Calculated properties

Ta4MoRh in P4/mmm, tetragonal
functional: r²SCAN
ρλ product along the least favorable axis: 22.2 ×10⁻¹⁶ Ω m²

Pd4Pt2Au in C2/m, monoclinic
functional: r²SCAN
ρλ product along the least favorable axis: 10.4 ×10⁻¹⁶ Ω m²
spin polarization of the current: 12 %

SrCuAu11 in C2/m, monoclinic
functional: r²SCAN
ρλ product along the least favorable axis: 20.7 ×10⁻¹⁶ Ω m²

Sc6Rh5Ga in Immm, orthorhombic
functional: r²SCAN
ρλ product along the least favorable axis: 22.2 ×10⁻¹⁶ Ω m²

Y2Pd2Si in C2/c
functional: r²SCAN
ρλ product along the least favorable axis: 40.2 ×10⁻¹⁶ Ω m²

Ba3InTi2O9 in P-3m1, trigonal
functional: r²SCAN
ρλ product along the least favorable axis: 86.7 ×10⁻¹⁶ Ω m²
spin polarization of the current: -100 %

CuReCl6 in C2/m, monoclinic
functional: r²SCAN+rVV10
ρλ product along the least favorable axis: 341 ×10⁻¹⁶ Ω m²
spin polarization of the current: 100 %

La2YSi2 in P4/mbm
functional: r²SCAN
ρλ product along the least favorable axis: 80.8 ×10⁻¹⁶ Ω m²
spin polarization of the current: 55 %

Y2Ni3Al in P6_3/mmc, hexagonal
functional: r²SCAN
ρλ product along the least favorable axis: 18.3 ×10⁻¹⁶ Ω m²

Ti3Co4Ge4 in Immm, orthorhombic
functional: r²SCAN
ρλ product along the least favorable axis: 120 ×10⁻¹⁶ Ω m²

LaCuIn5 in P4/mmm, tetragonal
functional: r²SCAN
ρλ product along the least favorable axis: 16.0 ×10⁻¹⁶ Ω m²

Tl3Mn2CrSe6 in C2/m
functional: r²SCAN
ρλ product along the least favorable axis: 53.6 ×10⁻¹⁶ Ω m²
spin polarization of the current: 64 %

Ti8MoSi2 in C2/m, monoclinic
functional: r²SCAN
ρλ product along the least favorable axis: 27.1 ×10⁻¹⁶ Ω m²

RhSn2 in Cmce
functional: r²SCAN
ρλ product along the least favorable axis: 72.2 ×10⁻¹⁶ Ω m²

Sr2Mg4InGe3 in P-4m2, tetragonal
functional: r²SCAN
ρλ product along the least favorable axis: 349 ×10⁻¹⁶ Ω m²

Sr2CaAu in Pnma, orthorhombic
functional: r²SCAN
ρλ product along the least favorable axis: 51.4 ×10⁻¹⁶ Ω m²